{"formula": "orthorhombic calcium iron oxide CaFe3O5", "sg": "Cmcm", "xc": "hybrid DFT (HSE06)", "theoretical band gap E_g [eV]": 0.49}
{"formula": "HfTaNb2S8", "sg": "C2/m", "case": "+1% biaxial strain in the (100) plane", "xc": "rVV10", "theoretical band gap E_g [eV]": 0.00}
{"formula": "tetragonal VPd6Ag intermetallic", "sg": "P4/mmm", "xc": "DFT (r2SCAN)", "theoretical band gap E_g [eV]": 0.00}
{"formula": "monoclinic scandium hafnium niobium nitride Sc2HfNb3N6", "sg": "C2/m", "xc": "DFT (r2SCAN)", "theoretical band gap E_g [eV]": 0.00}
{"formula": "SrTe3O8", "sg": "C2/c", "xc": "hybrid DFT (HSE06)", "theoretical band gap E_g [eV]": 3.86}
{"formula": "Cu3Ge5P6", "sg": "I-43m", "xc": "hybrid DFT (HSE06)", "theoretical band gap E_g [eV]": 1.12}
{"formula": "orthorhombic Ge3Se2S", "sg": "Amm2", "case": "(001) in-plane biaxial strain of -0.8%", "xc": "hybrid DFT (HSE06)", "theoretical band gap E_g [eV]": 0.00}
{"formula": "cubic Ca3Mg3Te2O12", "sg": "Ia-3d", "xc": "hybrid DFT (HSE06)", "theoretical band gap E_g [eV]": 5.07}
{"formula": "orthorhombic Ca2HgAsP", "sg": "Cmc2_1", "xc": "hybrid DFT (HSE06)", "theoretical band gap E_g [eV]": 1.12}
{"formula": "Cu3P", "sg": "P-3m1", "xc": "hybrid DFT (HSE06)", "theoretical band gap E_g [eV]": 0.00}
{"formula": "rhombohedral calcium platinum fluoride CaPtF6", "sg": "R-3", "xc": "GW (G0W0@r2SCAN)", "theoretical band gap E_g [eV]": 7.10}
{"formula": "monoclinic ordered Mg0.75Zn0.25Sb", "sg": "P2_1", "xc": "hybrid DFT (HSE06)", "theoretical band gap E_g [eV]": 1.04}
{"formula": "Cu2ZnSiS2Se2", "sg": "Fmm2", "xc": "r2SCAN+D4", "theoretical band gap E_g [eV]": 1.18}
{"formula": "monoclinic titanium cobalt nickel silicide Ti2CoNiSi4", "sg": "Pm", "xc": "DFT (PBEsol)", "theoretical band gap E_g [eV]": 0.00}
{"formula": "hexagonal Pd2Sn3 intermetallic", "sg": "P6_3/mmc", "xc": "hybrid DFT (HSE06)", "theoretical band gap E_g [eV]": 0.00}
{"formula": "trigonal lithium bismuth manganese chloride LiBiMnCl6", "sg": "P-31c", "xc": "r2SCAN+U+rVV10", "theoretical band gap E_g [eV]": 3.95}
{"formula": "monoclinic scandium manganese zinc carbide Sc2Mn4Zn3C3", "sg": "C2/c", "xc": "DFT (r2SCAN)", "theoretical band gap E_g [eV]": 0.00}
{"formula": "rhombohedral calcium bismuth hafnium oxide CaBi2HfO6", "sg": "R3", "xc": "RS-DDH", "theoretical band gap E_g [eV]": 4.73}
{"formula": "orthorhombic K2LiSi4As5Te2", "sg": "Cmc2_1", "xc": "DD-RSH-CAM with spin-orbit coupling", "theoretical band gap E_g [eV]": 2.03}
{"formula": "orthorhombic V5W3 intermetallic", "sg": "Cmmm", "xc": "hybrid DFT (HSE06)", "theoretical band gap E_g [eV]": 0.00}
{"formula": "Zr4Pt4PbGeSn2", "sg": "Cm", "xc": "B1WC", "theoretical band gap E_g [eV]": 1.57}
{"formula": "K4SnSe4", "sg": "Pnma", "xc": "hybrid DFT (HSE06)", "theoretical band gap E_g [eV]": 2.67}
{"formula": "trigonal Ac2O2Se", "sg": "P-3m1", "xc": "r2SCAN+D3(BJ)", "theoretical band gap E_g [eV]": 2.76}
{"formula": "rhombohedral lithium uranium oxide Li6UO6", "sg": "R-3m", "xc": "hybrid DFT (HSE06)", "theoretical band gap E_g [eV]": 4.06}